First-principles data

Within HSE06, InGa3P2Bi2 [Pm, monoclinic] is found to have a conventional cell volume of 215.0 Å³ and a number of formula units Z of 1.

Zn3S2Se [P3m1, trigonal] was studied in PBEsol, where its conventional cell volume (12 atoms) equals 242.4 Å³.

Hf2Ti2Al3 [P6/mmm] was studied in SCAN+rVV10, where its volume of the conventional unit cell equals 121.0 Å³ and its number of formula units Z equals 1.

Within PET-OMat-S (machine-learned potential), Sc2InAl2N5 [R-3m, rhombohedral] is found to have a conventional cell volume (hexagonal axes) of 317.9 Å³, a number of atoms in the cell of 30 and a volume per atom of 10.60 Å³.